DFT results

| Formula | Symmetry | Case | Functional | Computed E_g^dir [eV] |
|---|---|---|---|---|
| Ga₃P₂As | I4̄m2 | (100) slab, 3.9 Å thick layer | MS2 | 2.000 |
| ordered Sr₀.₅Ca₀.₅Te | P4/mmm | (110) slab, 16.2 Å thick layer | LAK | 2.301 |